Simulation summary

compound & space group & system & theory & result \\
\hline
Mg$_2$BaP$_2$ & I4/mmm & - & PBEsol on HSE06 bands + SOC & electron mobility (directional average, 300 K) 100.5 cm2/V·s; 300 K electron mobility parallel to the basal plane 98.46 cm2/V·s; electron mobility along the c axis at 300 K 104.6 cm2/V·s; orientation-averaged mobility of holes at 300 K 31.94 cm2/V·s; μ$_h$ (⊥ c, 300 K) 23.81 cm2/V·s; μ$_h$ (∥ c, 300 K) 48.19 cm2/V·s \\
GaBNP & P3m1 & under biaxial strain of -1.5% in the (10$\bar{1}$0) plane & PBEsol on HSE06 bands + SOC & electron mobility (directional average, 300 K) 1039 cm2/V·s; average electron mobility in the strained plane at 300 K 1087 cm2/V·s; μ$_e$,⊥(300 K) along the strain-plane normal 943.6 cm2/V·s; orientation-averaged mobility of holes at 300 K 301.8 cm2/V·s; hole mobility at 300 K averaged over directions in the strained plane 339.0 cm2/V·s; component of the hole mobility tensor normal to the strained plane at 300 K 227.3 cm2/V·s \\
Al$_3$PAs$_2$ & P3m1 & under biaxial strain of +0.8% in the (0001) plane & PBEsol on HSE06 bands + SOC & electron mobility (directional average, 300 K) 460.6 cm2/V·s; average electron mobility in the strained plane at 300 K 483.2 cm2/V·s; μ$_e$,⊥(300 K) along the strain-plane normal 415.2 cm2/V·s; orientation-averaged mobility of holes at 300 K 169.8 cm2/V·s; hole mobility at 300 K averaged over directions in the strained plane 197.2 cm2/V·s; component of the hole mobility tensor normal to the strained plane at 300 K 115.1 cm2/V·s \\
ZnCdSe$_2$ & R3m & under biaxial strain of -1% in the (0001) plane & PBEsol on HSE06 bands + SOC & electron mobility (directional average, 300 K) 750.2 cm2/V·s; average electron mobility in the strained plane at 300 K 735.5 cm2/V·s; μ$_e$,⊥(300 K) along the strain-plane normal 779.7 cm2/V·s; orientation-averaged mobility of holes at 300 K 75.61 cm2/V·s; hole mobility at 300 K averaged over directions in the strained plane 97.71 cm2/V·s; component of the hole mobility tensor normal to the strained plane at 300 K 31.41 cm2/V·s \\